Simulation summary

monoclinic BiSb3S6 in P2_1/m
functional: r2SCAN with spin–orbit coupling
remark: The undoped crystal's own electrons and holes change the coefficient by 10 μV/K or more up to 10¹⁹ per cm³ at 900 K, and the second set's often at heavier doping and lower temperature too. Those values hang on the gap, and on giving electrons and holes the same relaxation time. r2SCAN usually makes a gap too narrow. HSE06 gives these bands a gap of 1.24 eV
intrinsic S at T = 600 K (DOS scattering model): -714 μV/K
intrinsic S at T = 900 K (DOS scattering model): -456 μV/K

trigonal Cs2Gd2Se3S in P3m1
functional: r2SCAN+rVV10
Cs 5p electron count per atom (filled states): 6.0
occupied Cs 5p band centre relative to the VBM: -8.21 eV
Gd 5d electron count per atom (filled states): 1.8
Gd 4f electron count per atom (filled states): 7.1
occupied Gd 4f band centre relative to the VBM: -4.24 eV
Se 4p electron count per atom (filled states): 4.9

SrY2RhO6 in P21/c
functional: r2SCAN
electron DOS effective mass: 14 m₀
electron effective density of states (Nc) at 300 K: 1.3e+21 cm^-3
splitting between the lowest CB and the next like-spin CB: 0.00 eV
effective mass (holes): 8.2 m₀
m*_DOS,h: 6.0 m₀
VB effective density of states at 300 K: 3.7e+20 cm^-3

rhombohedral Ga2Al3P2Sb3 in R3m, at p = 3 GPa
functional: SOGGA
atomic volume: 24 Å3/atom

orthorhombic YPTe in Pnma
functional: r2SCAN
atomic volume: 24 Å3/atom

magnesium monoxide, Sc on the Mg site complexed with the H interstitial (Sc_Mg–H_i)
functional: PBE0
binding energy of the complex (energy released on pairing) for (Sc_Mg–H_i)•• formed from Sc_Mg• + H_i•: -0.35 eV
binding energy of the complex (energy released on pairing) for (Sc_Mg–H_i)× formed from Sc_Mg• + H_i′: 1.31 eV

amorphous silicon-nitrogen-hydrogen (83 at.% Si, 7 at.% N and 10 at.% H, 2.344 g/cm3)
functional: r2SCAN+rVV10
remark: a learned potential made the glass
scalar pressure P: 1.7 GPa

SrZn2Br6 in C2/c
functional: r2SCAN+rVV10
formation enthalpy: -1.4 eV/atom

Rb2Sn(OH)6 in R-3
functional: r2SCAN
m_n* parallel to the (001) plane: 0.44 m₀
electron effective mass m_e* along the c direction: 0.42 m₀

alpha-Sn in Fd-3m
functional: PBE+D3
computed VBM–CBM gap: 0.0 eV
experiment: band gap 0.0 eV (α, 300 K)

cubic Na3TeF in Pm-3m, biaxial ε_∥ = +1.5%, (001) plane
functional: LMBJ
hole effective mass m_h* harmonically averaged over directions: 1.129 m₀

tetragonal V4GaGe in P4/mmm
functional: r2SCAN
mean density of states in a window of roughly ±0.2 eV centred on E_F: 0.713 states/eV per atom

rhombohedral CIN in R3m, at p = 4 GPa
functional: PET-MAD-S 1.6+D3(BJ) (machine-learned potential)
atomic volume: 20 Å3/atom

hexagonal CePuCl6 in P-6
functional: r2SCAN+U
atomic volume: 26 Å3/atom

tetragonal ZnAl2GeN4 in I-42m
functional: r2SCAN
phonon free energy F_ph(50 K): 88 meV atom⁻¹
phonon free energy F_ph(100 K): 88 meV atom⁻¹
phonon free energy F_ph(200 K): 82 meV atom⁻¹
phonon free energy F_ph(298 K): 72 meV atom⁻¹
phonon free energy F_ph(600 K): 8 meV atom⁻¹
phonon free energy F_ph(1000 K): -130 meV atom⁻¹

Ba(NO3)Cl in Pnma
functional: r2SCAN
square root of the per-axis mean-square displacement (MSD) of Ba at 0 K: 0.043 Å
square root of the per-axis mean-square displacement (MSD) of N at 0 K: 0.058 Å
square root of the per-axis mean-square displacement (MSD) of Cl at 0 K: 0.059 Å
square root of the per-axis mean-square displacement (MSD) of O at 0 K: 0.075 Å